Simulation summary

According to r2SCAN, Ga2ZnAuLa in I-4m2, #119 has a cell volume V (Z = 2) of 201.6 Å³.

According to rigid-ion Morse (force field), SnMg2O4 in C2/m, #12 has a unit-cell volume (Z = 2) of 162.6 Å³.

At the SevenNet-l3i5 (machine-learned potential) level, GeO2 in P43212, #96 shows a cell volume V (Z = 4) of 189.8 Å³.

According to r2SCAN+U, CoSr2O3Cl in I4mm, #107 has a cell volume V (Z = 2) of 236.9 Å³.

At the PBEsol level, CSi3O8 in Fmm2 shows a unit-cell volume (48 atoms) of 747.1 Å³.

At the PBE level, Mo4NbSi3 in C2/m, #12 shows a unit cell volume of 471.4 Å³ and a number of atoms in the cell of 32.

At the WC level, SnPb5S3Te3 in P3m1, #156 shows a conventional cell volume of 346.2 Å³, a number of formula units Z of 1 and a volume per atom of 28.85 Å³.

At the HSE12s level, Al5Ti in C2/m, #12 shows a volume of the unit cell (12 atoms) of 193.6 Å³.

At the r2SCAN level, AlBaSiF in P4/nmm, #129 shows a unit cell volume (Z = 2) of 174.5 Å³.

According to r2SCAN, Sc6Si2BiSe3 in C2/m, #12 has a cell volume (24 atoms) of 522.0 Å³.

According to r2SCAN, ScZrP2 in P4/mmm has a unit cell volume of 74.32 Å³, a number of formula units Z of 1 and a volume per atom of 18.58 Å³.

At the MACE-MPA-0 (machine-learned potential) level, Ir2YMg2 in I4/mmm, #139 shows a unit cell volume of 199.8 Å³, a number of atoms in the cell of 10 and a volume per atom of 19.98 Å³.